Q: What does HSE06+D3(BJ) give for trigonal WMoSSe<sub>2</sub>Te (space group P3m1, #156)?
A: The calculated E<sub>LUMO</sub> − E<sub>HOMO</sub> is 0.057 eV.

Q: What does hybrid DFT (HSE06) give for Fe incorporated on the Zn sublattice (site 1 of 3) in α-Zn<sub>3</sub>BPO<sub>7</sub> (1 in every 12 substituted)?
A: The calculated E<sub>LUMO</sub> − E<sub>HOMO</sub> is 3.251 eV, the M<sub>tot</sub> per cell is 4 Bohr magnetons and the maximum spin magnetic moment on a single atom is 3.560 Bohr magnetons.

Q: What does rVV10 give for Sb incorporated on the Bi sublattice (next to 6 Te) in sulphotsumoite (Bi<sub>3</sub>Te<sub>2</sub>S) (1 in every 18 substituted)?
A: The calculated E<sub>LUMO</sub> − E<sub>HOMO</sub> is 0.000 eV.

Q: What does DFT (r2SCAN) give for a neutral Te vacancy (next to 1 Hf and 2 Zr) in monoclinic Hf<sub>3</sub>ZrS<sub>5</sub>Te<sub>3</sub> (space group Pm, #6) (simulation box of 24 atoms) (remark: doubtful: the moment doesn't fit the electron count, so bands are partly filled on this k-mesh)?
A: The calculated E<sub>LUMO</sub> − E<sub>HOMO</sub> is 0.000 eV.

Task: estimate the PBE0 result for a neutral H vacancy (site 1 of 3) in orthorhombic cesium octahydrotriborate (space group Cmcm, #63) (simulation box of 72 atoms).
Answer: calculated E<sub>LUMO</sub> − E<sub>HOMO</sub> 2.688 eV, M<sub>tot</sub> per cell 1 Bohr magnetons and maximum spin magnetic moment on a single atom 0.060 Bohr magnetons

Task: estimate the N12 result for Mg substituting for Cd in chalcopyrite CdSnAs2 (space group I-42d) (1 in 8).
Answer: calculated E<sub>LUMO</sub> − E<sub>HOMO</sub> 0.116 eV

Q: What does hybrid DFT (HSE06) give for Ge incorporated on the Si sublattice in orthorhombic ZrPdSi (space group Pnma, #62) (1 in every 8 substituted)?
A: The calculated E<sub>LUMO</sub> − E<sub>HOMO</sub> is 0.000 eV.

Task: estimate the DFT (r2SCAN) result for vanadium incorporated on the Sn sublattice in stannite copper cobalt tin selenide (1 in every 4 substituted) (remark: doubtful: the moment doesn't fit the electron count, so bands are partly filled on this k-mesh).
Answer: calculated E<sub>LUMO</sub> − E<sub>HOMO</sub> 0.000 eV

Task: estimate the HISS result for W incorporated on the Ag sublattice in chalcopyrite silver aluminum sulfide (1 in every 8 substituted).
Answer: calculated E<sub>LUMO</sub> − E<sub>HOMO</sub> 0.947 eV, M<sub>tot</sub> per cell 5 Bohr magnetons and maximum spin magnetic moment on a single atom 2.908 Bohr magnetons

Task: estimate the hybrid DFT (HSE06) result for the neutral H interstitial in orthorhombic chromium diarsenide (space group Pnn2, #34) (simulation box of 36 atoms).
Answer: calculated E<sub>LUMO</sub> − E<sub>HOMO</sub> 0.000 eV

Task: estimate the hybrid DFT (HSE06) result for Cd4Hg4S5Te3 (space group Pm).
Answer: calculated E<sub>LUMO</sub> − E<sub>HOMO</sub> 0.140 eV and calculated widest DOS gap near the Fermi level E<sub>F</sub> 0.402 eV

Q: What does DFT-LDA give for triclinic Ti<sub>2</sub>Pt<sub>3</sub>S<sub>5</sub>Se<sub>5</sub> (space group P1, #1)?
A: The calculated E<sub>LUMO</sub> − E<sub>HOMO</sub> is 0.110 eV.

Q: What does hybrid DFT (HSE06) give for a neutral S-on-Te antisite in MoWS2Te2 (space group P-6m2) (24-atom cell)?
A: The calculated E<sub>LUMO</sub> − E<sub>HOMO</sub> is 0.143 eV.

Task: estimate the HSE06+D3(BJ) result for a neutral P vacancy (next to 1 Al and 3 Ga) in trigonal GaAl<sub>2</sub>P<sub>3</sub> (space group P3m1, #156) (simulation box of 24 atoms).
Answer: calculated E<sub>LUMO</sub> − E<sub>HOMO</sub> 0.000 eV

Task: estimate the HISS result for Ag incorporated on the Si sublattice in zinc silicate-II (1 in every 8 substituted).
Answer: calculated E<sub>LUMO</sub> − E<sub>HOMO</sub> 2.685 eV, M<sub>tot</sub> per cell 3 Bohr magnetons and maximum spin magnetic moment on a single atom 0.763 Bohr magnetons

Task: estimate the HISS result for Bi substituting for V in Rb2VAs2 (space group Ibam) (1 in 6).
Answer: calculated E<sub>LUMO</sub> − E<sub>HOMO</sub> 0.737 eV, M<sub>tot</sub> per cell 4 Bohr magnetons and maximum spin magnetic moment on a single atom 1.765 Bohr magnetons

Q: What does HISS give for Mo incorporated on the vanadium sublattice in orthorhombic Ca<sub>2</sub>VN<sub>3</sub> (space group Cmc2<sub>1</sub>, #36) (1 in every 6 substituted)?
A: The calculated E<sub>LUMO</sub> − E<sub>HOMO</sub> is 1.854 eV, the M<sub>tot</sub> per cell is 1 Bohr magnetons and the maximum spin magnetic moment on a single atom is 0.464 Bohr magnetons.

Task: estimate the DD-r2SCANH result for Li incorporated on the Si sublattice (site 1 of 2) in coesite (silica) (1 in every 8 substituted).
Answer: calculated E<sub>LUMO</sub> − E<sub>HOMO</sub> 4.279 eV, M<sub>tot</sub> per cell 3 Bohr magnetons and maximum spin magnetic moment on a single atom 0.760 Bohr magnetons